Computed values

compound & symmetry & functional & volume per atom [Å³ per atom] \\
\hline
vanadium gallium carbide V$_8$GaC$_4$ & No. 12 & DFT-r2SCAN & 11.1 \\
Y$_7$C$_2$Bi$_3$ & No. 65 & r2SCAN+rVV10 & 24.6 \\